Calculated properties

r2SCAN predicts that Zr₅CuHg₄ (P4/n, no. 85) has a density ρ of 10.38 g/cm3, an E_hull (compound itself excluded from the hull) of 136 meV atom⁻¹, an atomization energy per atom of 3.52 eV atom⁻¹ and a total DOS at the Fermi energy of 0.77 per eV per atom.

r2SCAN gives SrIn₄ (I4/mmm, no. 139) a density ρ of 6.22 g/cm3.

r2SCAN predicts that Sc₃AlN₄ (Pmn2₁, no. 31) has a density ρ of 3.94 g/cm3, an E_hull (compound itself excluded from the hull) of 147 meV atom⁻¹ and an atomization energy per atom of 6.25 eV atom⁻¹.

HSE06 predicts that In₂GaAlAs₂P₂ (Cm, no. 8) has a density ρ of 4.615 g/cm3, a mean nearest-neighbour distance of 2.444 Å, an a-axis length of 13.59 Å, a cell parameter along the b axis of 4.083 Å, a lattice parameter c of 7.088 Å and a lattice angle β of the conventional cell of 99.91 degrees.

r²SCAN+rVV10 predicts that amorphous silicon boron aluminum oxynitride (B/(Si+B+Al) = 0.32, Al/(Si+B+Al) = 0.09, N/(N+O) = 0.06) (remark: a learned potential made the glass) has a density ρ of 2.163 g/cm3, a Young's modulus E of 60.700 GPa, an average cation CN of 3.653, an average bond distance of 1.575 Å and a formation energy E_f of -2.703 eV atom⁻¹.

r²SCAN+rVV10 predicts that Ti₂MoAs₅ (C2/m, no. 12) (treated as non-magnetic) has a density ρ of 6.43 g/cm3, an atomization energy per atom of 4.41 eV atom⁻¹ and a total DOS at the Fermi energy of 0.591 per eV per atom.

r2SCAN gives CuScO₂ (R3̄m, no. 166) a density ρ of 5.42 g/cm3 and an atomization energy per atom of 5.71 eV atom⁻¹.

r2SCAN predicts that Sr₂Al₂SiO₇ (Cmm2, no. 35) has a density ρ of 3.78 g/cm3, an E_hull (compound itself excluded from the hull) of 22 meV atom⁻¹ and an atomization energy per atom of 6.25 eV atom⁻¹.

r²SCAN+rVV10 predicts that amorphous silicon aluminum oxynitride (Al/(Si+Al) = 0.38, N/(N+O) = 0.5) (remark: a learned potential made the glass) has a density ρ of 2.93 g/cm3.

r2SCAN predicts that Co₃Sn₄Ge₃ (Im3̄m, no. 229) has a density ρ of 8.26 g/cm3, an E_hull (compound itself excluded from the hull) of 269 meV atom⁻¹, an atomization energy per atom of 3.68 eV atom⁻¹ and a total DOS at the Fermi energy of 0.44 per eV per atom.

r2SCAN predicts that In₃BiPt (Cm, no. 8) has a density ρ of 9.328 g/cm3, a mean nearest-neighbour distance of 2.793 Å, an average distance from Bi to its 7 nearest neighbors of 3.174 Å and an average distance from Pt to its 7 nearest neighbors of 2.781 Å.

r2SCAN predicts that Co6Ir (C2/m) has a density ρ of 11.25 g/cm3, an atomization energy per atom of 5.05 eV atom⁻¹ and a total DOS at the Fermi energy of 0.70 per eV per atom.